First-principles data

* GaLaSe₃ (R3c): DFT-PBE volume of the conventional unit cell (hexagonal axes, Z = 6) 974.6 Å³, volume per atom 32.49 Å³
* HfFeCu2 (P1): DFT (r2SCAN) unit cell volume (60 atoms) 826.2 Å³, volume per atom 13.77 Å³